Calculated properties

The (101̄0) face of GaTi₃N₂ in P6₃/mmc, no. 194 was studied in r²SCAN, where its work function φ equals 3.56 eV. Within PBEsol, the (101̄1) face of Ag₂Cu₃ in R3̄m, no. 166 (film thickness 4.7 Å) is found to have a work function φ of 4.50 eV. The (010) face of Fe₂CuGe₂ in Pmma, no. 51 (CuGe termination above Fe₂Ge) was studied in r²SCAN, where its work function φ equals 4.63 eV. Within SOGGA, the (001) surface of Mg8Ga in I4/mmm (8.8 Å film) is found to have a work function φ of 3.65 eV. The (01-15) surface of W4Tc in R-3m was studied in r²SCAN, where its work function φ equals 4.86 eV. Within r²SCAN, the (211) face of Zr₂Co in I4/mcm, no. 140 (Co termination above Zr) is found to have a work function φ of 3.86 eV. The (112̄0) face of Be₆NiZn in R3̄m, no. 166 (film thickness 3.7 Å) was studied in r²SCAN, where its work function φ equals 4.97 eV. Within r²SCAN, the (101̄0) face of HfTi₃ in P6₃/mmc, no. 194 is found to have a work function φ of 3.85 eV. Within PBEsol, the (210) face of FeB-type hafnium monoboride in Pnma, no. 62 is found to have a work function φ of 3.98 eV. The (010) face of ScNi₈P₂ in C2/m, no. 12 (non-spin-polarized) was studied in r²SCAN, where its work function φ equals 4.63 eV. Within r²SCAN, the (311) surface of LuNi2O4 in Fd-3m (ending in 3 O over O) is found to have a work function φ of 4.72 eV. The (101) face of MgNbPd₆ in P4/mmm, no. 123 (a half-occupied layer of MgPd termination above 2 Pd) was studied in r²SCAN, where its work function φ equals 4.18 eV. Within r²SCAN, the (001) surface of LaRhSn2 in Cmcm (ending in Sn over LaRh2) is found to have a work function φ of 4.01 eV. Within r²SCAN, the (011̄2) face of PuNi3-type YIr₃ (3 Ir termination above Y) is found to have a work function φ of 4.37 eV. The (111) face of PdGa in P2₁3, no. 198 (Ga termination above Pd) was studied in r²SCAN, where its work function φ equals 4.42 eV. Within BEEF-vdW, a (100) film of Au6AgIn2 (about 9 Å thick, with Sn for the outermost In) is found to have a work function φ of 4.60 eV.